First-principles data

[r²SCAN+rVV10] C10H8F3LiN4O (space group P-1): bulk modulus B = 15 GPa
[r2SCAN meta-GGA] trigonal CGaMoTi (space group P3̄m1): bulk modulus B = 178 GPa